DFT results

Cs2RbZn3H9 (R-3m) by r2SCAN+rVV10 => unit-cell volume (hexagonal axes) 630.5 Å³, number of formula units Z 3
Cu2SiSTe2 (I4mm) by PET-OMat-S (machine-learned potential) => unit-cell volume 254.1 Å³, number of atoms in the cell 12
ScHfAl (P4/nmm) by PET-OMat-S (machine-learned potential) => unit-cell volume (Z = 2) 131.8 Å³
In4GaBP6 (Cm) by DFT (r2SCAN) => unit-cell volume 531.0 Å³, number of formula units Z 2, volume per atom 22.12 Å³
GaYBN3 (P3m1) by DFT-PBE => unit-cell volume (Z = 2) 143.0 Å³
Sn2Zr2CGe3 (R3m) by DFT-PBEsol => unit-cell volume (hexagonal axes) 579.7 Å³, number of atoms in the cell 24, volume per atom 24.15 Å³
Na2ThTi3O9 (P-3c1) by DFT (r2SCAN) => unit-cell volume 338.7 Å³, number of atoms in the cell 30
InAlO3 (R3m) by rSCAN => unit-cell volume (hexagonal axes, 30 atoms) 338.9 Å³, volume per atom 11.30 Å³